Compound & Space group & Case & Theory & Remark & Total magnetic moment per atom [μB/atom] & measured \\
\hline
Fe2Na2OSe2 & I4/mmm & parallel spin configuration & GGA-PBEsol & - & 1.08 & - \\
Fe8Mn3Si5 & Pm-3m & - & r²SCAN & - & 0.00 & - \\
CaLu2Te4 & P2/m & - & r²SCAN+rVV10 & - & 0.00 & - \\
Mn2Ba2O5 & P4/mmm & - & HISS & not the ground state & 0.89 & - \\
CoMnSb & P4/nmm & - & r²SCAN & - & 1.69 & CoMnSb (Fm-3m superstructure of C1b): saturation moment per atom 1.27 μB (stoichiometric bulk sample) \\
AlFe2Hf & Fm-3m & - & GGA-PBEsol & - & 0.22 & - \\
NiMg2O3 & Immm & uniaxial [100] strain of -0.5% & OFR2 & - & 0.00 & - \\
V2MgF12 & P2_1 & - & r²SCAN+U+rVV10 & - & 0.00 & - \\
Rb6RuF12 & R-3 & - & r²SCAN & - & 0.21 & - \\
VP2S6 & R3 & 2D slab, 1 ML & rVV10 & - & 0.11 & - \\
Hg2Si3O8 & P21/c & - & r²SCAN & - & 0.00 & - \\
PtCoSi & F-43m & in the IrPtSi lattice & HSE & - & 0.00 & - \\
TaMgLiO4 & P4_122 & - & r²SCAN & - & 0.00 & - \\
In12CuLa4 & Im-3m & - & r²SCAN & - & 0.00 & - \\
CoTa3B5 & P-62m & - & r²SCAN & - & 0.00 & - \\
MnCaS2O8 & C2/m & in the CaCoS2O8 lattice & DFT-LDA & - & 0.42 & - \\